When MoSe₂(0001) covered by PbTe(111) is calculated with r2SCAN+rVV10 with HSE06 band edges, the band offset VBM(PbTe) − VBM(MoSe₂) is 0.806 eV.

When Sm₂O₂S(0001) covered by CaS(100) is calculated with r2SCAN+rVV10 with HSE06 band edges (remark: 4f levels left out), the band offset VBM(CaS) − VBM(Sm₂O₂S) is 0.531 eV and the band offset CBM(CaS) − CBM(Sm₂O₂S) is -0.00617 eV.

We ran r2SCAN+rVV10 with HSE06 band edges on hexagonal GaN(11-20) covered by Y₂MoO₆(100) and found that its band offset VBM(Y₂MoO₆) − VBM(GaN) is -0.85 eV and its band offset CBM(Y₂MoO₆) − CBM(GaN) is -0.72 eV.

When KCl(100) covered by GaAs(110) is calculated with r2SCAN+rVV10 with HSE06 band edges, the band offset VBM(GaAs) − VBM(KCl) is 2.96 eV and the band offset CBM(GaAs) − CBM(KCl) is -2.33 eV.

We ran r2SCAN+rVV10 on InGaP₂(100) [zincblende (110)] covered by InP(110), lattice match 3 (remark: this method missed its lab check) and found that its band offset VBM(InP) − VBM(InGaP₂) is -0.05 eV and its band offset CBM(InP) − CBM(InGaP₂) is -0.38 eV.

When B(11-20) covered by Ba₃As₁₄(010) is calculated with r2SCAN+rVV10 with HSE06 band edges, the band offset VBM(Ba₃As₁₄) − VBM(B) is -0.706 eV and the band offset CBM(Ba₃As₁₄) − CBM(B) is -1.00 eV.

We ran r2SCAN+rVV10 with HSE06 band edges on RbHoSe₂(10-14) covered by BeO(11-20) (remark: 4f levels left out) and found that its band offset VBM(BeO) − VBM(RbHoSe₂) is -3.28 eV and its band offset CBM(BeO) − CBM(RbHoSe₂) is 3.75 eV.

When Lu₂WO₆(001) covered by CaMnO₃(100) is calculated with r2SCAN+rVV10 with HSE06 band edges, the band offset VBM(CaMnO₃) − VBM(Lu₂WO₆) is -0.49 eV and the band offset CBM(CaMnO₃) − CBM(Lu₂WO₆) is -3.32 eV.

When HfS₂(0001) covered by AlGaN₂(110) [wurtzite (10-10)] is calculated with r2SCAN+rVV10 with HSE06 band edges, the band offset VBM(AlGaN₂) − VBM(HfS₂) is 0.32 eV and the band offset CBM(AlGaN₂) − CBM(HfS₂) is 2.86 eV.

We ran r2SCAN+rVV10 with HSE06 band edges on Pnma SrHfO3(010) on Fm-3m PbS(100) and found that its band offset VBM(SrHfO₃) − VBM(PbS) is -2.70 eV.

When P42/nmc ZrO2(001) on P4/nmm BiOI(001) is calculated with r2SCAN+rVV10 with HSE06 band edges, the band offset VBM(ZrO₂) − VBM(BiOI) is -1.90 eV.

We ran r2SCAN+rVV10 with HSE06 band edges on hexagonal MoS₂(0001) covered by NaScO₂(10-11), lattice match 2 and found that its band offset VBM(NaScO₂) − VBM(MoS₂) is -0.747 eV and its band offset CBM(NaScO₂) − CBM(MoS₂) is 3.59 eV.

When P63/mmc LiNbO2(0001) on P-3m1 ZrSe2(0001) is calculated with r2SCAN+rVV10 with HSE06 band edges, the band offset VBM(LiNbO₂) − VBM(ZrSe₂) is 0.449 eV and the band offset CBM(LiNbO₂) − CBM(ZrSe₂) is 1.96 eV.

We ran r2SCAN+rVV10 with HSE06 band edges on Fm-3m Ar(100) on I4/mmm K2MgH4(001) and found that its band offset VBM(Ar) − VBM(K₂MgH₄) is -6.82 eV and its band offset CBM(Ar) − CBM(K₂MgH₄) is -1.01 eV.

When tetragonal HfO₂(100) covered by SiO₂(100) [P4₁2₁2], lattice match 2 is calculated with r2SCAN+rVV10 with HSE06 band edges, the band offset VBM(SiO₂) − VBM(HfO₂) is 0.0534 eV and the band offset CBM(SiO₂) − CBM(HfO₂) is 1.30 eV.

When AlInN₂(110) [wurtzite (10-10)] covered by BeO(10-10) is calculated with r2SCAN+rVV10 with HSE06 band edges, the band offset VBM(BeO) − VBM(AlInN₂) is -2.72 eV and the band offset CBM(BeO) − CBM(AlInN₂) is 4.36 eV.

We ran r2SCAN+rVV10 with HSE06 band edges on TaON(111) covered by NaYS₂(10-14) and found that its band offset VBM(NaYS₂) − VBM(TaON) is 0.916 eV and its band offset CBM(NaYS₂) − CBM(TaON) is 1.02 eV.

We ran r2SCAN+rVV10 with HSE06 band edges on MgS(100) covered by InGaAs₂(001) [zincblende (100)] and found that its band offset VBM(InGaAs₂) − VBM(MgS) is 2.06 eV and its band offset CBM(InGaAs₂) − CBM(MgS) is -1.21 eV.

We ran r2SCAN+rVV10 with HSE06 band edges on MoSe₂(0001) covered by CuInO₂(11-20) and found that its band offset VBM(CuInO₂) − VBM(MoSe₂) is 0.189 eV and its band offset CBM(CuInO₂) − CBM(MoSe₂) is 0.474 eV.

We ran r2SCAN+rVV10 with HSE06 band edges on Amm2 BaTiO3(100) on I-42d MgGeAs2(100) and found that its band offset VBM(BaTiO₃) − VBM(MgGeAs₂) is -2.70 eV and its band offset CBM(BaTiO₃) − CBM(MgGeAs₂) is -0.70 eV.

When tetragonal ZrO₂(100) covered by Te₂O₅(001) is calculated with r2SCAN+rVV10 with HSE06 band edges, the band offset VBM(Te₂O₅) − VBM(ZrO₂) is -0.71 eV and the band offset CBM(Te₂O₅) − CBM(ZrO₂) is -3.07 eV.

We ran r2SCAN+rVV10 with HSE06 band edges on Sr₂Nb₂O₇(010) covered by SnF₄(001) and found that its band offset VBM(SnF₄) − VBM(Sr₂Nb₂O₇) is -4.57 eV and its band offset CBM(SnF₄) − CBM(Sr₂Nb₂O₇) is -3.08 eV.

We ran r2SCAN+rVV10 on AgGaS₂(101) covered by CuAlSe₂(101), lattice match 3 (remark: this method missed its lab check) and found that its band offset VBM(CuAlSe₂) − VBM(AgGaS₂) is 0.57 eV and its band offset CBM(CuAlSe₂) − CBM(AgGaS₂) is 0.52 eV.

When I41/a SrMoO4(001) on P-3m1 SrMg2As2(0001) is calculated with r2SCAN+rVV10 with HSE06 band edges, the band offset VBM(SrMoO₄) − VBM(SrMg₂As₂) is -4.14 eV and the band offset CBM(SrMoO₄) − CBM(SrMg₂As₂) is -0.82 eV.

We ran r2SCAN+rVV10 with HSE06 band edges on rhombohedral Al₂O₃(0001) covered by RbSmSe₂(0001), lattice match 2 (remark: 4f levels left out) and found that its band offset VBM(RbSmSe₂) − VBM(Al₂O₃) is 3.58 eV and its band offset CBM(RbSmSe₂) − CBM(Al₂O₃) is -2.10 eV.

When orthorhombic CsPbBr₃(010) covered by Th₂N₂Te(102) is calculated with r2SCAN+rVV10 with HSE06 band edges, the band offset VBM(Th₂N₂Te) − VBM(CsPbBr₃) is 0.376 eV and the band offset CBM(Th₂N₂Te) − CBM(CsPbBr₃) is 0.755 eV.

We ran r2SCAN+rVV10 with HSE06 band edges on CdTe(110) covered by BAsO₄(100) and found that its band offset VBM(BAsO₄) − VBM(CdTe) is -6.02 eV and its band offset CBM(BAsO₄) − CBM(CdTe) is -0.567 eV.

We ran r2SCAN+rVV10 with HSE06 band edges on PbO(100) covered by NiWO₄(120) and found that its band offset VBM(NiWO₄) − VBM(PbO) is -1.86 eV and its band offset CBM(NiWO₄) − CBM(PbO) is -0.87 eV.

We ran r2SCAN+rVV10 with HSE06 band edges on CsPbF₃(100) covered by tetragonal HfO₂(001) and found that its band offset VBM(HfO₂) − VBM(CsPbF₃) is -1.18 eV.

When CdSnAs₂(101) covered by AgGaTe₂(101), lattice match 2 is calculated with r2SCAN+rVV10 with dielectric-dependent hybrid r2SCAN band edges (remark: this method missed its lab check), the band offset VBM(AgGaTe₂) − VBM(CdSnAs₂) is -0.34 eV and the band offset CBM(AgGaTe₂) − CBM(CdSnAs₂) is 0.63 eV.

When SrBi₂O₄(100) covered by CdZnTe₂(112) [zincblende (110)] is calculated with r2SCAN+rVV10 with HSE06 band edges, the band offset VBM(CdZnTe₂) − VBM(SrBi₂O₄) is 1.37 eV and the band offset CBM(CdZnTe₂) − CBM(SrBi₂O₄) is -0.64 eV.

We ran r2SCAN+rVV10 with dielectric-dependent hybrid r2SCAN band edges on CdZnTe₂(001) [zincblende (100)] covered by AlSb(100), lattice match 4 (remark: not checked against measurements) and found that its band offset VBM(AlSb) − VBM(CdZnTe₂) is 0.11 eV and its band offset CBM(AlSb) − CBM(CdZnTe₂) is -0.01 eV.